Zr2TeSe2 (C2/c)
functional: r²SCAN
average volume per atom: 24.8 Å³ per atom

La3BiNTe (P21/m)
functional: r2SCAN+rVV10
abs(C_Q) for N: 0.550 MHz
highest-frequency N NQR line: 0.465 MHz
EFG V_zz (Te): -3.35 ×10²¹ V/m²
Te quadrupolar asymmetry parameter η_Q: 0.43